When ordered Ba0.5Sr0.5BiO3 (P21, monoclinic) is calculated with HSE06 + SOC, the 600 K conductivity-to-relaxation-time ratio (undoped) is 0.00049 ×10¹⁸ per Ω m s and the 900 K conductivity-to-relaxation-time ratio (undoped) is 0.023 ×10¹⁸ per Ω m s.
We ran r²SCAN + SOC on Ag2HgSnTe3S (Cm) (remark: The undoped crystal's own electrons and holes change the coefficient by 10 μV/K or more up to 10¹⁸ per cm³ at 300 K, up to 10¹⁹ at 600 K and up to 10²⁰ at 900 K, and the second set's often at heavier doping and lower temperature too. Those values, of which some even have their sign reversed, hang on the gap, and on giving electrons and holes the same relaxation time. r2SCAN usually makes a gap too narrow. HSE06 gives these bands a gap of 0.43 eV) and found that its electrical conductivity per relaxation time σ/τ of the undoped material in its most conductive direction at 300 K is 0.067 ×10¹⁸ per Ω m s, its electrical conductivity per relaxation time σ/τ of the undoped material in its most conductive direction at 600 K is 0.77 ×10¹⁸ per Ω m s, its electrical conductivity per relaxation time σ/τ of the undoped material in its most conductive direction at 900 K is 2.5 ×10¹⁸ per Ω m s, its second-largest eigenvalue of the σ/τ tensor at zero doping and 300 K is 0.049 ×10¹⁸ per Ω m s, its second-largest eigenvalue of the σ/τ tensor at zero doping and 600 K is 0.60 ×10¹⁸ per Ω m s and its second-largest eigenvalue of the σ/τ tensor at zero doping and 900 K is 2.0 ×10¹⁸ per Ω m s.
When BaAsF (Cmcm, orthorhombic) is calculated with r²SCAN + SOC (remark: The undoped crystal's own electrons and holes change the coefficient by 10 μV/K or more up to 10²⁰ per cm³ at 300 K, up to 10²¹ at 600 K and up to 10²¹ at 900 K, and the second set's often at heavier doping and lower temperature too. Those values, of which some even have their sign reversed, hang on the overlap, and on giving electrons and holes the same relaxation time. r2SCAN can close a real gap. HSE06 gives these bands no gap), the c-axis electrical conductivity per relaxation time σ/τ of the undoped material at 300 K is 560 ×10¹⁸ per Ω m s, the c-axis electrical conductivity per relaxation time σ/τ of the undoped material at 600 K is 580 ×10¹⁸ per Ω m s and the c-axis electrical conductivity per relaxation time σ/τ of the undoped material at 900 K is 570 ×10¹⁸ per Ω m s.
When wurtzite BAs (P63mc, hexagonal) is calculated with r²SCAN + SOC, the ratio of a-axis electrical conductivity to relaxation time at 900 K without doping is 0.0052 ×10¹⁸ per Ω m s and the c-axis electrical conductivity per relaxation time σ/τ of the undoped material at 900 K is 0.0020 ×10¹⁸ per Ω m s.
When HoCuPb (P63mc, hexagonal) is calculated with r²SCAN + SOC (remark: The undoped crystal's own electrons and holes change the coefficient by 10 μV/K or more up to 10²⁰ per cm³ at 300 K, up to 10²⁰ at 600 K and up to 10²¹ at 900 K, and the second set's often at heavier doping and lower temperature too. Those values, of which some even have their sign reversed, hang on the overlap, and on giving electrons and holes the same relaxation time. r2SCAN can close a real gap. In the DFT code and without spin-orbit coupling, HSE06 gives these bands no gap), the 300 K conductivity-to-relaxation-time ratio (undoped) is 76 ×10¹⁸ per Ω m s, the 600 K conductivity-to-relaxation-time ratio (undoped) is 76 ×10¹⁸ per Ω m s and the 900 K conductivity-to-relaxation-time ratio (undoped) is 77 ×10¹⁸ per Ω m s.
When SrGaSbO (P63mc) is calculated with r²SCAN + SOC, the 600 K conductivity-to-relaxation-time ratio (undoped) is 9.4e-05 ×10¹⁸ per Ω m s and the 900 K conductivity-to-relaxation-time ratio (undoped) is 0.0080 ×10¹⁸ per Ω m s.
We ran HSE06 + SOC on half-Heusler ScAuSn (F-43m, cubic) and found that its 300 K conductivity-to-relaxation-time ratio (undoped) is 0.13 ×10¹⁸ per Ω m s, its 600 K conductivity-to-relaxation-time ratio (undoped) is 1.7 ×10¹⁸ per Ω m s and its 900 K conductivity-to-relaxation-time ratio (undoped) is 5.0 ×10¹⁸ per Ω m s.
When LaPdP (P63/mmc, hexagonal) is calculated with HSE06 + SOC, the ratio of a-axis electrical conductivity to relaxation time at 300 K without doping is 76 ×10¹⁸ per Ω m s, the ratio of a-axis electrical conductivity to relaxation time at 600 K without doping is 78 ×10¹⁸ per Ω m s, the ratio of a-axis electrical conductivity to relaxation time at 900 K without doping is 82 ×10¹⁸ per Ω m s, the c-axis electrical conductivity per relaxation time σ/τ of the undoped material at 300 K is 18 ×10¹⁸ per Ω m s, the c-axis electrical conductivity per relaxation time σ/τ of the undoped material at 600 K is 19 ×10¹⁸ per Ω m s and the c-axis electrical conductivity per relaxation time σ/τ of the undoped material at 900 K is 21 ×10¹⁸ per Ω m s.
We ran r²SCAN + SOC on SrSi2-type BaSi2 (remark: The undoped crystal's own electrons and holes change the coefficient by 10 μV/K or more up to 10¹⁸ per cm³ at 300 K, up to 10²⁰ at 600 K and up to 10²⁰ at 900 K, and the second set's often at heavier doping and lower temperature too. Those values hang on the gap, and on giving electrons and holes the same relaxation time. r2SCAN usually makes a gap too narrow. HSE06 gives these bands a gap of 0.36 eV) and found that its 300 K conductivity-to-relaxation-time ratio (undoped) is 0.21 ×10¹⁸ per Ω m s, its 600 K conductivity-to-relaxation-time ratio (undoped) is 2.9 ×10¹⁸ per Ω m s and its 900 K conductivity-to-relaxation-time ratio (undoped) is 8.2 ×10¹⁸ per Ω m s.
We ran HSE06 + SOC on Bi3CuS5 (C2/m) and found that its electrical conductivity per relaxation time σ/τ of the undoped material in its most conductive direction at 300 K is 0.0034 ×10¹⁸ per Ω m s, its electrical conductivity per relaxation time σ/τ of the undoped material in its most conductive direction at 600 K is 0.28 ×10¹⁸ per Ω m s, its electrical conductivity per relaxation time σ/τ of the undoped material in its most conductive direction at 900 K is 1.5 ×10¹⁸ per Ω m s, its second-largest eigenvalue of the σ/τ tensor at zero doping and 300 K is 0.0014 ×10¹⁸ per Ω m s, its second-largest eigenvalue of the σ/τ tensor at zero doping and 600 K is 0.12 ×10¹⁸ per Ω m s and its second-largest eigenvalue of the σ/τ tensor at zero doping and 900 K is 0.65 ×10¹⁸ per Ω m s.
When ordered ZnSn0.5Si0.5As2 (I-42m, tetragonal) is calculated with HSE06 + SOC, the ratio of a-axis electrical conductivity to relaxation time at 600 K without doping is 0.0053 ×10¹⁸ per Ω m s, the ratio of a-axis electrical conductivity to relaxation time at 900 K without doping is 0.11 ×10¹⁸ per Ω m s, the c-axis electrical conductivity per relaxation time σ/τ of the undoped material at 600 K is 0.0034 ×10¹⁸ per Ω m s and the c-axis electrical conductivity per relaxation time σ/τ of the undoped material at 900 K is 0.066 ×10¹⁸ per Ω m s.
When GeSi3 (P-4m2) is calculated with HSE06 + SOC, the ratio of a-axis electrical conductivity to relaxation time at 600 K without doping is 0.00072 ×10¹⁸ per Ω m s, the ratio of a-axis electrical conductivity to relaxation time at 900 K without doping is 0.030 ×10¹⁸ per Ω m s, the c-axis electrical conductivity per relaxation time σ/τ of the undoped material at 600 K is 0.00099 ×10¹⁸ per Ω m s and the c-axis electrical conductivity per relaxation time σ/τ of the undoped material at 900 K is 0.037 ×10¹⁸ per Ω m s.